Within r2SCAN meta-GGA, a neutral oxygen vacancy in CaO6Ru2 in P-31m, no. 162 (at the O-rich extreme) is found to have a formation energy E_f of 3.2 eV.
Neutral interstitial indium in InNSc2 in R-3m, no. 166 (vs. pure elements, 28 atoms/cell) was studied in DFT (PBEsol), where its formation energy E_f equals 3.0 eV.
Within r2SCAN+rVV10, a neutral Se vacancy in PdRh2Se4 in C2/m (Se-rich) is found to have a formation energy E_f of 1.7 eV.
A neutral Ge vacancy (site 3 of 7) in Ge7Si3C4 in Cm (42-atom cell, from the pure elements) was studied in MS-PBEl (remark: doubtful: it includes the strain energy of another functional's geometry), where its formation energy E_f equals 2.2 eV.